r2SCAN with HSE06 band edges run on TaAlO₄ in I4₁md, tetragonal, Ta-on-Al antisite defect (TaAl) finished: PL band width W(300 K) for hole capture by the +1 state = 0.71 eV
DFT-r2SCAN run on ordered RhAsTe₀.₇₅Se₀.₂₅ in R3, rhombohedral finished: volume per atom = 19.4 Å3/atom